Calculated properties

formula; symmetry; method; result; measured
AgPoF6; Fm-3m; r2SCAN; "energy above the convex hull 60 meV per atom; cohesive energy per atom 3.19 eV/atom; density of states at the Fermi energy 0.17 per eV per atom; unrenormalised electronic heat capacity coefficient 3.28 mJ/(mol K²); calculated density 4.38 g/cm3; formation enthalpy with spin-orbit coupling -1.803 eV/atom"; -
CaLaMg₂Au₄; R3̄m, no. 166; r2SCAN; "energy above the convex hull 22 meV per atom; cohesive energy per atom 3.63 eV/atom; density of states at the Fermi energy 0.52 per eV per atom; unrenormalised electronic heat capacity coefficient 9.92 mJ/(mol K²); calculated density 9.30 g/cm3; formation enthalpy with spin-orbit coupling -0.758 eV/atom"; -
LaY2Ag2; Cmcm; r2SCAN; "energy above the convex hull 53 meV per atom; cohesive energy per atom 3.79 eV/atom; density of states at the Fermi energy 0.86 per eV per atom; unrenormalised electronic heat capacity coefficient 10.15 mJ/(mol K²); calculated density 6.52 g/cm3"; -
LaCu₄P₂; R3̄m, no. 166; r2SCAN; "energy above the convex hull 25 meV per atom; cohesive energy per atom 4.33 eV/atom; density of states at the Fermi energy 0.17 per eV per atom; unrenormalised electronic heat capacity coefficient 2.80 mJ/(mol K²); calculated density 7.06 g/cm3"; -
MgPtCu₂; I4̄m2, no. 119; r2SCAN; "energy above the convex hull 89 meV per atom; cohesive energy per atom 4.16 eV/atom; density of states at the Fermi energy 0.25 per eV per atom; unrenormalised electronic heat capacity coefficient 2.32 mJ/(mol K²); calculated density 10.53 g/cm3; formation enthalpy with spin-orbit coupling -0.350 eV/atom"; -
LaSc₂MgAu₄; R3̄m, no. 166; r2SCAN; "energy above the convex hull 39 meV per atom; cohesive energy per atom 4.22 eV/atom; density of states at the Fermi energy 0.53 per eV per atom; unrenormalised electronic heat capacity coefficient 10.08 mJ/(mol K²); calculated density 10.1 g/cm3; formation enthalpy with spin-orbit coupling -0.822 eV/atom"; -
SrAg₂GaSi; I4mm, no. 107; r2SCAN; "energy above the convex hull 35 meV per atom; cohesive energy per atom 3.33 eV/atom; density of states at the Fermi energy 0.35 per eV per atom; unrenormalised electronic heat capacity coefficient 4.10 mJ/(mol K²); calculated density 6.36 g/cm3"; -
Sr₂MgAu₄Ga₃; P4̄m2, no. 115; r2SCAN; "energy above the convex hull 14 meV per atom; cohesive energy per atom 3.40 eV/atom; density of states at the Fermi energy 0.53 per eV per atom; unrenormalised electronic heat capacity coefficient 12.4 mJ/(mol K²); calculated density 9.08 g/cm3; formation enthalpy with spin-orbit coupling -0.668 eV/atom"; -
alpha-MoSi₂; -; r2SCAN; "energy above the convex hull 0.0 meV per atom; cohesive energy per atom 5.46 eV/atom; density of states at the Fermi energy 0.07 per eV per atom; unrenormalised electronic heat capacity coefficient 0.48 mJ/(mol K²); calculated density 6.30 g/cm3"; Sommerfeld coefficient = 0.57 mJ/(mol K²) (low-temperature specific heat), density = 6.24 g/cm³ (tetragonal, theoretical density)
Ti2Cr3Si; R-3m; r2SCAN; "energy above the convex hull 168 meV per atom; cohesive energy per atom 4.27 eV/atom; density of states at the Fermi energy 0.94 per eV per atom; unrenormalised electronic heat capacity coefficient 13.32 mJ/(mol K²); calculated density 5.86 g/cm3"; -
TaV₃C₂; Imma, no. 74; r2SCAN; "energy above the convex hull 106 meV per atom; cohesive energy per atom 6.70 eV/atom; density of states at the Fermi energy 0.65 per eV per atom; unrenormalised electronic heat capacity coefficient 9.18 mJ/(mol K²); calculated density 8.39 g/cm3; formation enthalpy with spin-orbit coupling -0.498 eV/atom"; -
Y₅CoGa₂; Pbam, no. 55; r2SCAN; "energy above the convex hull 49 meV per atom; cohesive energy per atom 4.27 eV/atom; density of states at the Fermi energy 0.50 per eV per atom; unrenormalised electronic heat capacity coefficient 9.52 mJ/(mol K²); calculated density 5.42 g/cm3"; -
Y₆CN₂S₂; C2/m, no. 12; r2SCAN; "energy above the convex hull 88 meV per atom; cohesive energy per atom 5.97 eV/atom; density of states at the Fermi energy 0.30 per eV per atom; unrenormalised electronic heat capacity coefficient 7.7 mJ/(mol K²); calculated density 5.05 g/cm3"; -
Y₆CoIn₂; Fm3̄m, no. 225; r2SCAN; "energy above the convex hull 104 meV per atom; cohesive energy per atom 4.09 eV/atom; density of states at the Fermi energy 0.77 per eV per atom; unrenormalised electronic heat capacity coefficient 16.29 mJ/(mol K²); calculated density 5.38 g/cm3"; -
YCoNiGe₂; I4̄m2, no. 119; r2SCAN; "energy above the convex hull 0.0 meV per atom; cohesive energy per atom 4.91 eV/atom; density of states at the Fermi energy 0.40 per eV per atom; unrenormalised electronic heat capacity coefficient 4.70 mJ/(mol K²); calculated density 7.34 g/cm3"; -
MnFeCoGe; F4̄3m, no. 216; r2SCAN; "energy above the convex hull 129 meV per atom; cohesive energy per atom 4.20 eV/atom; density of states at the Fermi energy 0.48 per eV per atom; unrenormalised electronic heat capacity coefficient 4.52 mJ/(mol K²); calculated density 8.82 g/cm3"; -
FeNi₆Sb; P4/mmm, no. 123; r2SCAN; "energy above the convex hull 36 meV per atom; cohesive energy per atom 4.48 eV/atom; density of states at the Fermi energy 0.75 per eV per atom; unrenormalised electronic heat capacity coefficient 14.16 mJ/(mol K²); calculated density 9.35 g/cm3; formation enthalpy with spin-orbit coupling -0.092 eV/atom"; -
Sr3Pd8Pt; R-3m; r2SCAN; "energy above the convex hull 0.0 meV per atom; cohesive energy per atom 4.24 eV/atom; density of states at the Fermi energy 0.73 per eV per atom; unrenormalised electronic heat capacity coefficient 20.5 mJ/(mol K²); calculated density 9.39 g/cm3; formation enthalpy with spin-orbit coupling -0.572 eV/atom"; -
LaRhIn; C2/m; r2SCAN; "energy above the convex hull 0.0 meV per atom; cohesive energy per atom 4.76 eV/atom; density of states at the Fermi energy 0.53 per eV per atom; unrenormalised electronic heat capacity coefficient 3.72 mJ/(mol K²); calculated density 8.20 g/cm3"; -
D022 MoNi3; I4/mmm; r2SCAN; "energy above the convex hull 28 meV per atom; cohesive energy per atom 4.92 eV/atom; density of states at the Fermi energy 0.75 per eV per atom; unrenormalised electronic heat capacity coefficient 7.12 mJ/(mol K²); calculated density 9.77 g/cm3"; -
La2Mn3FeSi4; P-4m2; r2SCAN; "energy above the convex hull 12 meV per atom; cohesive energy per atom 4.68 eV/atom; density of states at the Fermi energy 0.27 per eV per atom; unrenormalised electronic heat capacity coefficient 6.4 mJ/(mol K²); calculated density 5.65 g/cm3"; -
La2MgZn3Ge4; P-4m2; r2SCAN; "energy above the convex hull 41 meV per atom; cohesive energy per atom 3.48 eV/atom; density of states at the Fermi energy 0.31 per eV per atom; unrenormalised electronic heat capacity coefficient 7.2 mJ/(mol K²); calculated density 6.37 g/cm3"; -
YScAl₂; P4/mmm, no. 123; r2SCAN; "energy above the convex hull 69 meV per atom; cohesive energy per atom 4.25 eV/atom; density of states at the Fermi energy 0.36 per eV per atom; unrenormalised electronic heat capacity coefficient 3.44 mJ/(mol K²); calculated density 3.65 g/cm3"; -
BaCo2B2; I4/mmm; r2SCAN; "energy above the convex hull 12 meV per atom; cohesive energy per atom 5.00 eV/atom; density of states at the Fermi energy 0.34 per eV per atom; unrenormalised electronic heat capacity coefficient 3.95 mJ/(mol K²); calculated density 6.16 g/cm3"; -
Ta4AlC2P; P-6m2; r2SCAN; "energy above the convex hull 58 meV per atom; cohesive energy per atom 7.44 eV/atom; density of states at the Fermi energy 0.35 per eV per atom; unrenormalised electronic heat capacity coefficient 6.56 mJ/(mol K²); calculated density 12 g/cm3; formation enthalpy with spin-orbit coupling -0.687 eV/atom"; -
Ta₁₅Ru; Pm3̄m, no. 221; r2SCAN; "energy above the convex hull 18 meV per atom; cohesive energy per atom 7.93 eV/atom; density of states at the Fermi energy 1.11 per eV per atom; unrenormalised electronic heat capacity coefficient 42.1 mJ/(mol K²); calculated density 16.52 g/cm3; formation enthalpy with spin-orbit coupling -0.077 eV/atom"; -
Hf₆RuRh₅; Cmmm, no. 65; r2SCAN; "energy above the convex hull 66 meV per atom; cohesive energy per atom 6.84 eV/atom; density of states at the Fermi energy 0.83 per eV per atom; unrenormalised electronic heat capacity coefficient 23.4 mJ/(mol K²); calculated density 13.61 g/cm3; formation enthalpy with spin-orbit coupling -0.873 eV/atom"; -
Ca₂Co(CN)₂; Ibam, no. 72; r2SCAN; "energy above the convex hull 9 meV per atom; cohesive energy per atom 5.50 eV/atom; density of states at the Fermi energy 0.26 per eV per atom; unrenormalised electronic heat capacity coefficient 4.34 mJ/(mol K²); calculated density 3.63 g/cm3"; -
Sc₃Co₂Ge₇; Cmmm, no. 65; r2SCAN; "energy above the convex hull 71 meV per atom; cohesive energy per atom 4.49 eV/atom; density of states at the Fermi energy 0.50 per eV per atom; unrenormalised electronic heat capacity coefficient 14.0 mJ/(mol K²); calculated density 6.31 g/cm3"; -
Ca₂Au₂Sb; Immm, no. 71; r2SCAN+rVV10; "energy above the convex hull 87 meV per atom; cohesive energy per atom 3.80 eV/atom; density of states at the Fermi energy 0.41 per eV per atom; unrenormalised electronic heat capacity coefficient 4.85 mJ/(mol K²); calculated density 8.14 g/cm3; formation enthalpy with spin-orbit coupling -0.829 eV/atom"; -
Sc4NiB14; P4/mnc; r2SCAN; "energy above the convex hull 0.0 meV per atom; cohesive energy per atom 6.29 eV/atom; density of states at the Fermi energy 0.13 per eV per atom; unrenormalised electronic heat capacity coefficient 5.9 mJ/(mol K²); calculated density 3.66 g/cm3"; -
Zr₄PdAs; P4/mcc, no. 124; r2SCAN; "energy above the convex hull 67 meV per atom; cohesive energy per atom 5.67 eV/atom; density of states at the Fermi energy 0.83 per eV per atom; unrenormalised electronic heat capacity coefficient 11.82 mJ/(mol K²); calculated density 7.54 g/cm3"; -